Calculated properties

| Crystal | Symmetry | Case | Theory | Result | measured |
|---|---|---|---|---|---|
| Mg5Zn4Al4 | I4/m | (101) surface, 11.3 Å film | DFT-r2SCAN | DOS within ~0.2 eV of EF 0.333 states/eV per atom | - |
| tetragonal Sr2Au5Ga3 | P-4m2 | - | DFT-r2SCAN | DOS at EF with SOC 0.28 per eV per atom | - |
| monoclinic AuIr(SO4)2 | C2/m | - | DFT-r2SCAN | volume 14.1 Å^3/atom | - |
| monoclinic CrTiVSe4 | Cm | - | DFT-r2SCAN | mean local plus induced spin moment per Cr atom 3 Bohr magnetons; mean local plus induced spin moment per Ti atom 1 Bohr magnetons; mean local plus induced spin moment per V atom 3 Bohr magnetons | - |
| Cs2SiSe3 | C2/m | - | r2SCAN+rVV10 | enthalpy of formation -1.19 eV/atom | - |
| orthorhombic TiCuGaAl | Pmmm | - | DFT-r2SCAN | bare conduction-electron plasma energy Ep 4.71 eV; unscreened plasma energy (minimum over polarisation directions) 4.39 eV; first (lowest) plasmon energy 16.34 eV; solar absorptivity of the opaque material 48 %; visible transmittance T_vis at a film thickness of 10 nm 27 %; width of the hyperbolic frequency range 0.00 eV | - |
| Y6ZnTe5 | C2/m | - | r2SCAN+rVV10 | real relative permittivity (n² − k²) at 633 nm 2.2; absorptive part ε2 of the complex permittivity for 633 nm light 7.4 | - |
| LaCu6Al5 | Fddd | - | DFT-r2SCAN | average QTAIM charge of La 1.37 e; average QTAIM charge of Cu -1.11 e; average QTAIM charge of Al 1.06 e | - |
| H-LaBO3 | - | - | DFT-HSE06 | computed bandgap energy 6.24 eV | - |
| tetragonal HfCu4Zn4 | I4/mmm | - | DFT-r2SCAN | computed band gap in the presence of spin-orbit coupling 0.00 eV | - |
| D019 Ti3Al | - | - | DFT-r2SCAN | computed bandgap energy 0.00 eV | band gap = 0 eV (metallic, no gap) |
| orthorhombic BeTiN2 | Pna21 | - | r2SCAN+rVV10 | volume 9.6 Å^3/atom | - |
| Zr4CoBi | P21/m | - | DFT-r2SCAN | product of resistivity and electron mean free path along the least favourable axis 44.5 ×10⁻¹⁶ Ω m² | - |
| monoclinic La3Ga2Si2 | C2/m | - | DFT-r2SCAN | closest Ga–Si contact distance 2.49 Å; closest La–Ga contact distance 3.10 Å | - |
| orthorhombic RaSrGa4O8 | Imm2 | - | DFT-r2SCAN | average QTAIM charge of Ra 1.68 e; average QTAIM charge of Sr 1.66 e; average QTAIM charge of Ga 1.90 e; average QTAIM charge of O -1.37 e | - |
| monoclinic Rb2Tl2PdO6 | C2/m | - | r2SCAN shifted to the HSE06 gap | refractive index at 589 nm normal to the ab plane 2.11; index of refraction for b-polarized light (589 nm) 2.45; refractive index na at 589 nm 2.46 | - |